Calculated properties

* rhombohedral TlOBr in #166: r2SCAN+rVV10 conventional cell volume (hexagonal axes) 367.7 Å³, number of formula units Z 6
* Ga2AlAsSb2 in Imm2: DFT-PBE conventional cell volume 334.0 Å³, number of atoms in the cell 12
* BaFe2O4 in I422: DFT-PBE conventional cell volume (14 atoms) 224.7 Å³
* cubic K₄Ca(CN₂)₃ in #229: hybrid DFT (HSE06) conventional cell volume (28 atoms) 449.4 Å³